Calculations on Ge8 Na15 P1 Sn1 (Cmcm) with r²SCAN shifted to the HSE06 gap yield a refractive index extrapolated to infinite wavelength of 3.78, a high-frequency relative permittivity of 14.3, a refractive index at 589 nm of 3.80, a zero-frequency electronic birefringence Δn(0) of 0.115, a birefringence value (Δn) at λ = 589 nm of 0.760 and an energy at which direct absorption first reaches 1 per micrometre of 0.65 eV.
Calculations on Cu1 Pd2 Rh1 (P4/mmm) with r2SCAN yield a relative change in magnetic moment per unit volumetric strain, (dM/M)/(dV/V) of 0.91 and a B of 192 GPa.
With r2SCAN, we obtain for Ge6 Ir6 La1 (P6/mmm) an avg. Bader vol. (La) of 18.9 Å^3, an avg. Bader vol. (Ir) of 18.3 Å^3 and an avg. Bader vol. (Ge) of 14.1 Å^3.
With r²SCAN+rVV10 shifted to the HSE06 gap, we obtain for Bi₃CmS₆ (P2₁/m) a calculated absorption onset relative to the band gap of 0.30 eV, an energy at which direct absorption first reaches 10 per micrometre of 2.68 eV, a coefficient of direct absorption for 589 nm light of 0.38 per μm and an ideal solar cell efficiency for a 0.5 μm thick absorber with direct absorption only of 16.4 %.
With r2SCAN, we obtain for Sr5Ga9 (R-3m) a real part of the relative permittivity at 633 nm of -2.3 and an imaginary permittivity ε″ at 633 nm of 24.
With r2SCAN, we obtain for Mo3 Si4 Y2 (P2₁/c) a V/N of 16.8 Å3/atom.
Calculations on cadmium tetrathiocyanatomercurate(II) (I-4) with r2SCAN yield a high-frequency edge of the phonon DOS of 2212 1/cm, a highest LO phonon frequency at Γ of 2204 1/cm, a mean vibrational frequency of 448 1/cm, a Debye characteristic temperature from the first moment of the phonon spectrum of 860 K, a largest phonon band gap of 1347 1/cm and a phonon zero-point energy E_ZP of 83.4 meV/atom.
Calculations on C₃₂H₂₈Cl₂CuN₄O₂ (P-1) with r²SCAN+rVV10 yield a hull distance of 204 meV/atom, an E_coh per atom of 5.08 eV/atom and a density ρ of 1.58 g/cm³.
With HSE03, we obtain for Mo1 S3 Sr1 (Pm-3m) a V/N of 21.2 Å3/atom.
Calculations on Co1 Sn6 Y2 (Cmmm) with r2SCAN yield a DOS(E_F) of 0.40 per eV per atom.
With HSE06, we obtain for interstitial H in Al3 Ga1 N4 (Cm) a (+/−) thermodynamic transition level above the valence band edge of 2.97 eV and a (+/−) thermodynamic transition level below the conduction band edge of 1.91 eV.
With r²SCAN+rVV10, we obtain for IrF₃(0001) [R-3c]/MoTe₂(0001) [P6₃/mmc] an interfacial work of separation of 0.747 J/m2, a d_min (film–substrate) of 2.47 Å and a dipole potential step across the interface of 2.52 eV.
Calculations on YCrO₃(100) [Pnma]/SiC(110) [F-43m] with r²SCAN+rVV10 yield an interfacial work of separation of 3.54 J/m2, a d_min (film–substrate) of 1.67 Å and a dipole potential step across the interface of -1.91 eV.
With r2SCAN, we obtain for Ni2Al3 (I4/mmm) a density ρ of 5.284 g/cm³, an average nearest-neighbor distance ⟨d_NN⟩ of 2.459 Å, an a-axis length of 2.970 Å, a lattice parameter c of 14.13 Å and a ⟨d_NN⟩ (Ni site, 8-fold coordination) of 2.494 Å. In experiments on Ni2Al3 (hexagonal, P-3m1), the density is 4.76 g/cm³.
With r²SCAN+rVV10, we obtain for the As2 F12 Pd1(01-2) surface (P-1) (outermost layer 2 F, subsurface 4 F) a Pd magnetic moment (topmost sites, within atomic spheres) of 1.45 μ_B.
With r²SCAN+rVV10, we obtain for Ac1 Cl1 F1 I1 (R3m) a m_h (∥ ab) of 1.2 m_e and a m_h* along c of 43 m_e.
With r2SCAN, we obtain for Al2 Cr1 Pd1 (P4/mmm) (remark: metallic, and in good metals electrons carry most of the heat) a Pugh's ratio B/G of 3.23, a longitudinal speed of sound of 5.49 km/s, a v_t of 2.57 km/s, a mean sound speed of 2.89 km/s, a θ_Debye of 354 K and a minimum phonon thermal conductivity of 1.0 W/(m·K).
With r2SCAN, we obtain for columbite-type cadmium metavanadate a hull distance of 22 meV/atom, an E_coh per atom of 5.33 eV/atom and a density ρ of 5.17 g/cm³. As measured, CdV2O6 (C2/m) has a density of 4280 kg/m³.
With SOGGA, we obtain for As4 Ge1 Hg2 Si1 (I-4) a lowest ω_opt(Γ) (< 0 if imaginary) of 22.29 1/cm.
Calculations on CrAmO3 (Pnma) with r²SCAN+U shifted to the HSE06 gap yield an energy at which direct absorption first reaches 1 per micrometre of 2.81 eV, a calculated absorption onset relative to the band gap of 0.00 eV, an energy at which direct absorption first reaches 10 per micrometre of 3.06 eV, a coefficient of direct absorption for 589 nm light of 0.00 per μm and an ideal solar cell efficiency for a 0.5 μm thick absorber with direct absorption only of 6.9 %.
With r²SCAN+rVV10 with HSE06 band edges, we obtain for O on Br's site in BaThBr6 (Pmma) (site 4i at 0.07 0 0.86) a number of unpaired electrons in the +1 charge state of 0.00, a number of unpaired electrons in the 0 charge state of 1 and a number of unpaired electrons in the -1 charge state of 0.00.
Calculations on Bi3SbSeTe5 (R3m) with HSE06+D3 yield a V/N of 32.9 Å3/atom.
With HSE06, we obtain for Al1 P1 S2 Se2 (P1) a calculated E_gap of 2.81 eV.
With r²SCAN+rVV10, we obtain for C₂H₆P₂S₆ (P2₁/c) a bulk elastic modulus of 11 GPa.